Computed values

When cubic NTi₃Zn₃ in Fd-3m, No. 227 is calculated with r2SCAN+rVV10 (remark: the magnetic order is undecided), the maximum on-site magnetic moment is 0.18 μB, the magnetic polarization J is 0.00 T, the abs((N_↑ − N_↓)/(N_↑ + N_↓)) at EF is 0.00 % and the lowest energy among non-FM spin configurations, referenced to FM is -1 meV per magnetic atom.
When MgFeBr4 in R-3m is calculated with r2SCAN+U (remark: the magnetic order is undecided), the maximum on-site magnetic moment is 3.66 μB, the magnetic polarization J is 0.28 T and the lowest energy among non-FM spin configurations, referenced to FM is 0.0 meV per magnetic atom.
We ran r2SCAN meta-GGA on orthorhombic Ga₅NiRh₆ in Immm, No. 71 and found that its maximum on-site magnetic moment is 1.04 μB, its magnetic polarization J is 0.00 T, its abs((N_↑ − N_↓)/(N_↑ + N_↓)) at EF is 0.00 % and its lowest energy among non-FM spin configurations, referenced to FM is -5 meV per magnetic atom.
We ran r2SCAN meta-GGA on hexagonal Ba₅O₁₀Ru₂ in P6₃/mmc, No. 194 and found that its maximum on-site magnetic moment is 1.43 μB, its magnetic polarization J is 0.00 T and its lowest energy among non-FM spin configurations, referenced to FM is -43 meV per magnetic atom.